Computed values

SnZr2WS8 (P3m1) / GFN1-xTB (tight binding) (remark: doubtful: it relaxed to a cell whose proportions differ from the given one's by over 8%) / conventional cell volume (12 atoms) 229.9 Å³